First-principles data

Q: What does MS2 give for Hf4BC3 (Pm-3m) (+2.4% uniaxial strain along [111])?
A: The density of states within about 0.2 eV of the Fermi energy is 0.261 states/eV per atom, the energy relative to the unstrained structure is 8.004 meV atom⁻¹ and the applied uniaxial stress (σ > 0 for tension) is 8.683 GPa.

Task: estimate the AM05 result for orthorhombic LuHgOS (No. 67).
Answer: density of states within about 0.2 eV of the Fermi energy 0.666 states/eV per atom

Q: What does GGA-PBEsol give for tetragonal Ag₅Se₄ (No. 87)?
A: The density of states within about 0.2 eV of the Fermi energy is 0.472 states/eV per atom, the Voigt–Reuss–Hill shear modulus is 5.93 GPa, the Young's modulus (Voigt–Reuss–Hill average) is 17.12 GPa, the elastic stiffness coefficient c11 is 56.25 GPa, the elastic stiffness coefficient c12 is 46.29 GPa and the elastic stiffness coefficient c13 is 47.08 GPa.

Task: estimate the HSE result for W3VCrN5 (R3m) (at 4.5 GPa) (remark: not the ground state).
Answer: density of states within about 0.2 eV of the Fermi energy 0.258 states/eV per atom, degree of spin polarisation around E_F 9.18 % and maximum atom-resolved spin moment 2.570 Bohr magnetons

Task: estimate the r²SCAN result for La4Ag2PbGa (R-3m).
Answer: density of states within about 0.2 eV of the Fermi energy 0.991 states/eV per atom

Task: estimate the HSE result for tetragonal Cu₄As (No. 87) ([110] axis strained by +2.4%, remaining dimensions unchanged).
Answer: density of states within about 0.2 eV of the Fermi energy 0.245 states/eV per atom, energy relative to the unstrained structure 3.515 meV atom⁻¹ and applied uniaxial stress (σ > 0 for tension) 3.442 GPa

Q: What does r²SCAN give for hexagonal MgYAu₂ (No. 194)?
A: The density of states within about 0.2 eV of the Fermi energy is 0.602 states/eV per atom, the Voigt–Reuss–Hill shear modulus is 32.85 GPa, the Young's modulus (Voigt–Reuss–Hill average) is 88.28 GPa, the elastic stiffness coefficient c11 is 136.7 GPa, the elastic stiffness coefficient c12 is 75.64 GPa and the elastic stiffness coefficient c13 is 67.40 GPa.

Task: estimate the LAK result for IrPt2 (P-3m1).
Answer: density of states within about 0.2 eV of the Fermi energy 1.488 states/eV per atom and Fermi-surface average of v_F 3.895 10⁵ m/s